Calculated properties

## Mn3Fe2Pt3Ni4 in Pm
PBEsol results
remark: not the ground state
unit cell volume (12 atoms): 145.7 Å³